First-principles data

Task: estimate the r²SCAN+SOC result for SbAsTe3 (space group C2/m, No. 12) (remark: The undoped crystal's own electrons and holes change the coefficient by 10 μV/K or more up to 10¹⁸ per cm³ at 300 K, up to 10¹⁹ at 600 K and up to 10²⁰ at 900 K, and the second set's often at heavier doping and lower temperature too. Those values, of which some even have their sign reversed, hang on the gap, and on giving electrons and holes the same relaxation time. r2SCAN usually makes a gap too narrow. HSE06 gives these bands a gap of 0.35 eV).
Answer: electrical conductivity divided by relaxation time (undoped, third-best conducting axis, 300 K) 0.060 ×10¹⁸ per Ω m s, electrical conductivity divided by relaxation time (undoped, third-best conducting axis, 600 K) 0.85 ×10¹⁸ per Ω m s and electrical conductivity divided by relaxation time (undoped, third-best conducting axis, 900 K) 2.8 ×10¹⁸ per Ω m s

Q: What does HSE06+SOC give for delafossite silver indium oxide?
A: The σ/τ at zero doping and T = 900 K is 0.00073 ×10¹⁸ per Ω m s.

Task: estimate the r²SCAN+SOC result for In2Ag2SeS3 (space group C2, No. 5) (remark: The undoped crystal's own electrons and holes change the coefficient by 10 μV/K or more up to 10¹⁹ per cm³ at 900 K, and the second set's often at heavier doping and lower temperature too. Those values hang on the gap, and on giving electrons and holes the same relaxation time. r2SCAN usually makes a gap too narrow. HSE06 gives these bands a gap of 1.36 eV).
Answer: σ/τ at zero doping and T = 600 K 0.0032 ×10¹⁸ per Ω m s and σ/τ at zero doping and T = 900 K 0.070 ×10¹⁸ per Ω m s

Q: What does r²SCAN+SOC give for NbAg3S4 (space group P-43m, No. 215)?
A: The σ/τ at zero doping and T = 900 K is 0.00016 ×10¹⁸ per Ω m s.

Task: estimate the r²SCAN+SOC result for RhAsSe (space group P213, No. 198) (remark: The undoped crystal's own electrons and holes change the coefficient by 10 μV/K or more up to 10¹⁸ per cm³ at 900 K, and the second set's often at heavier doping and lower temperature too. Those values hang on the gap, and on giving electrons and holes the same relaxation time. r2SCAN usually makes a gap too narrow. HSE06 gives these bands a gap of 1.47 eV).
Answer: σ/τ at zero doping and T = 600 K 0.00078 ×10¹⁸ per Ω m s and σ/τ at zero doping and T = 900 K 0.046 ×10¹⁸ per Ω m s

Task: estimate the HSE06+SOC result for CdMgTe2 (space group P3m1, No. 156).
Answer: σ/τ at zero doping and T = 900 K 0.0011 ×10¹⁸ per Ω m s

Q: What does r²SCAN+SOC give for stannite Cu2HgGeS4 (space group I-42m) (remark: The undoped crystal's own electrons and holes change the coefficient by 10 μV/K or more up to 10¹⁹ per cm³ at 600 K and up to 10²⁰ at 900 K, and the second set's often at heavier doping and lower temperature too. Those values, of which some even have their sign reversed, hang on the gap, and on giving electrons and holes the same relaxation time. r2SCAN usually makes a gap too narrow. HSE06 gives these bands a gap of 1.09 eV)?
A: The ratio of a-axis electrical conductivity to relaxation time at 300 K without doping is 0.0048 ×10¹⁸ per Ω m s, the ratio of a-axis electrical conductivity to relaxation time at 600 K without doping is 0.24 ×10¹⁸ per Ω m s, the ratio of a-axis electrical conductivity to relaxation time at 900 K without doping is 1.1 ×10¹⁸ per Ω m s, the relaxation-time-normalized electrical conductivity of the undoped crystal parallel to the c axis at 300 K is 0.0056 ×10¹⁸ per Ω m s, the relaxation-time-normalized electrical conductivity of the undoped crystal parallel to the c axis at 600 K is 0.27 ×10¹⁸ per Ω m s and the relaxation-time-normalized electrical conductivity of the undoped crystal parallel to the c axis at 900 K is 1.1 ×10¹⁸ per Ω m s.

Task: estimate the r²SCAN+SOC result for potassium triselenide (space group Cmc21, No. 36) (remark: The undoped crystal's own electrons and holes change the coefficient by 10 μV/K or more up to 10¹⁹ per cm³ at 900 K, and the second set's often at heavier doping and lower temperature too. Those values, of which some even have their sign reversed, hang on the gap, and on giving electrons and holes the same relaxation time. r2SCAN usually makes a gap too narrow. HSE06 gives these bands a gap of 1.49 eV).
Answer: ratio of a-axis electrical conductivity to relaxation time at 600 K without doping 0.0027 ×10¹⁸ per Ω m s, ratio of a-axis electrical conductivity to relaxation time at 900 K without doping 0.099 ×10¹⁸ per Ω m s, intrinsic b-axis conductivity normalised by the relaxation time τ at 600 K 0.00014 ×10¹⁸ per Ω m s, intrinsic b-axis conductivity normalised by the relaxation time τ at 900 K 0.0041 ×10¹⁸ per Ω m s, relaxation-time-normalized electrical conductivity of the undoped crystal parallel to the c axis at 600 K 0.0015 ×10¹⁸ per Ω m s and relaxation-time-normalized electrical conductivity of the undoped crystal parallel to the c axis at 900 K 0.053 ×10¹⁸ per Ω m s

Q: What does HSE06+SOC give for Pt4SrP6 (space group C2/c, No. 15)?
A: The σ/τ at zero doping and T = 600 K is 0.0027 ×10¹⁸ per Ω m s and the σ/τ at zero doping and T = 900 K is 0.073 ×10¹⁸ per Ω m s.

Task: estimate the HSE06+SOC result for BaYAuSe3 (space group Cmcm).
Answer: σ/τ at zero doping and T = 900 K 4e-05 ×10¹⁸ per Ω m s

Q: What does r²SCAN+SOC give for tantalum dioxide (space group I41/a, No. 88) (remark: The undoped crystal's own electrons and holes change the coefficient by 10 μV/K or more up to 10¹⁸ per cm³ at 300 K, up to 10²⁰ at 600 K and up to 10²⁰ at 900 K, and the second set's often at heavier doping and lower temperature too. Those values, of which some even have their sign reversed, hang on the gap, and on giving electrons and holes the same relaxation time. r2SCAN usually makes a gap too narrow. HSE06 gives these bands a gap of 1.07 eV)?
A: The σ/τ at zero doping and T = 300 K is 0.0026 ×10¹⁸ per Ω m s, the σ/τ at zero doping and T = 600 K is 0.30 ×10¹⁸ per Ω m s and the σ/τ at zero doping and T = 900 K is 1.8 ×10¹⁸ per Ω m s.

Q: What does HSE06+SOC give for AuLaO (space group P4/nmm, No. 129)?
A: The σ/τ at zero doping and T = 300 K is 0.0087 ×10¹⁸ per Ω m s, the σ/τ at zero doping and T = 600 K is 0.54 ×10¹⁸ per Ω m s and the σ/τ at zero doping and T = 900 K is 2.7 ×10¹⁸ per Ω m s.

Task: estimate the HSE06+SOC result for epsilon-hafnium dihydride.
Answer: σ/τ at zero doping and T = 300 K 280 ×10¹⁸ per Ω m s, σ/τ at zero doping and T = 600 K 280 ×10¹⁸ per Ω m s and σ/τ at zero doping and T = 900 K 290 ×10¹⁸ per Ω m s

Task: estimate the r²SCAN+SOC result for SrBaAs2 (space group P-62m, No. 189) (remark: The undoped crystal's own electrons and holes change the coefficient by 10 μV/K or more up to 10¹⁸ per cm³ at 600 K and up to 10¹⁹ at 900 K, and the second set's often at heavier doping and lower temperature too. Those values, of which some even have their sign reversed, hang on the gap, and on giving electrons and holes the same relaxation time. r2SCAN usually makes a gap too narrow. HSE06 gives these bands a gap of 0.82 eV).
Answer: ratio of a-axis electrical conductivity to relaxation time at 300 K without doping 3.4e-05 ×10¹⁸ per Ω m s, ratio of a-axis electrical conductivity to relaxation time at 600 K without doping 0.013 ×10¹⁸ per Ω m s, ratio of a-axis electrical conductivity to relaxation time at 900 K without doping 0.12 ×10¹⁸ per Ω m s, relaxation-time-normalized electrical conductivity of the undoped crystal parallel to the c axis at 300 K 0.00018 ×10¹⁸ per Ω m s, relaxation-time-normalized electrical conductivity of the undoped crystal parallel to the c axis at 600 K 0.091 ×10¹⁸ per Ω m s and relaxation-time-normalized electrical conductivity of the undoped crystal parallel to the c axis at 900 K 1.1 ×10¹⁸ per Ω m s

Task: estimate the HSE06+SOC result for AlIn7As8 (space group F-43m, No. 216).
Answer: σ/τ at zero doping and T = 600 K 0.0076 ×10¹⁸ per Ω m s and σ/τ at zero doping and T = 900 K 0.10 ×10¹⁸ per Ω m s

Q: What does r²SCAN+SOC give for Ca3C3Se (space group P-6m2, No. 187)?
A: The ratio of a-axis electrical conductivity to relaxation time at 900 K without doping is 0.0015 ×10¹⁸ per Ω m s and the relaxation-time-normalized electrical conductivity of the undoped crystal parallel to the c axis at 900 K is 0.0025 ×10¹⁸ per Ω m s.

Q: What does r²SCAN+SOC give for HfZr2Ni3PdAs4 (space group Pm) (remark: The undoped crystal's own electrons and holes change the coefficient by 10 μV/K or more up to 10²¹ per cm³ at 300 K, up to 10²¹ at 600 K and up to 10²¹ at 900 K, and the second set's often at heavier doping and lower temperature too. Those values, of which some even have their sign reversed, hang on the overlap, and on giving electrons and holes the same relaxation time. r2SCAN can close a real gap. HSE06 gives these bands no gap)?
A: The σ/τ at zero doping and T = 300 K is 22 ×10¹⁸ per Ω m s, the σ/τ at zero doping and T = 600 K is 24 ×10¹⁸ per Ω m s and the σ/τ at zero doping and T = 900 K is 27 ×10¹⁸ per Ω m s.

Task: estimate the HSE06+SOC result for Cd2SeS (space group P-4m2).
Answer: ratio of a-axis electrical conductivity to relaxation time at 900 K without doping 0.00015 ×10¹⁸ per Ω m s and relaxation-time-normalized electrical conductivity of the undoped crystal parallel to the c axis at 900 K 0.00015 ×10¹⁸ per Ω m s

Q: What does r²SCAN+SOC give for TiPbO4 (space group I41md, No. 109)?
A: The σ/τ at zero doping and T = 900 K is 0.00059 ×10¹⁸ per Ω m s.

Q: What does r²SCAN+SOC give for alpha-tantalum hemicarbide (space group P-3m1, No. 164) (remark: The undoped crystal's own electrons and holes change the coefficient by 10 μV/K or more up to 10²¹ per cm³ at 300 K, up to 10²¹ at 600 K and up to 10²¹ at 900 K, and the second set's often at heavier doping and lower temperature too. Those values, of which some even have their sign reversed, hang on the overlap, and on giving electrons and holes the same relaxation time. r2SCAN can close a real gap. HSE06 gives these bands no gap)?
A: The σ/τ at zero doping and T = 300 K is 180 ×10¹⁸ per Ω m s, the σ/τ at zero doping and T = 600 K is 180 ×10¹⁸ per Ω m s and the σ/τ at zero doping and T = 900 K is 190 ×10¹⁸ per Ω m s.

Task: estimate the HSE06+SOC result for Sb2Te5 (space group C2/m, No. 12).
Answer: σ/τ at zero doping and T = 300 K 0.00019 ×10¹⁸ per Ω m s, σ/τ at zero doping and T = 600 K 0.054 ×10¹⁸ per Ω m s and σ/τ at zero doping and T = 900 K 0.45 ×10¹⁸ per Ω m s

Q: What does HSE06+SOC give for Al2BaSi2 (space group Pnma, No. 62)?
A: The σ/τ at zero doping and T = 300 K is 13 ×10¹⁸ per Ω m s, the σ/τ at zero doping and T = 600 K is 16 ×10¹⁸ per Ω m s and the σ/τ at zero doping and T = 900 K is 20 ×10¹⁸ per Ω m s.

Task: estimate the r²SCAN+SOC result for PtSr2O3 (space group Immm, No. 71) (remark: The undoped crystal's own electrons and holes change the coefficient by 10 μV/K or more up to 10¹⁹ per cm³ at 600 K and up to 10²⁰ at 900 K, and the second set's often at heavier doping and lower temperature too. Those values, of which some even have their sign reversed, hang on the gap, and on giving electrons and holes the same relaxation time. r2SCAN usually makes a gap too narrow. HSE06 gives these bands a gap of 1.98 eV).
Answer: ratio of a-axis electrical conductivity to relaxation time at 600 K without doping 0.0051 ×10¹⁸ per Ω m s, ratio of a-axis electrical conductivity to relaxation time at 900 K without doping 0.058 ×10¹⁸ per Ω m s, intrinsic b-axis conductivity normalised by the relaxation time τ at 600 K 0.28 ×10¹⁸ per Ω m s, intrinsic b-axis conductivity normalised by the relaxation time τ at 900 K 3.3 ×10¹⁸ per Ω m s, relaxation-time-normalized electrical conductivity of the undoped crystal parallel to the c axis at 600 K 0.00019 ×10¹⁸ per Ω m s and relaxation-time-normalized electrical conductivity of the undoped crystal parallel to the c axis at 900 K 0.0016 ×10¹⁸ per Ω m s

Task: estimate the r²SCAN+SOC result for stannum indium sulfide (space group R3m, No. 160) (remark: The undoped crystal's own electrons and holes change the coefficient by 10 μV/K or more up to 10¹⁸ per cm³ at 600 K and up to 10¹⁹ at 900 K, and the second set's often at heavier doping and lower temperature too. Those values, of which some even have their sign reversed, hang on the gap, and on giving electrons and holes the same relaxation time. r2SCAN usually makes a gap too narrow. HSE06 gives these bands a gap of 1.26 eV).
Answer: σ/τ at zero doping and T = 600 K 0.0089 ×10¹⁸ per Ω m s and σ/τ at zero doping and T = 900 K 0.17 ×10¹⁸ per Ω m s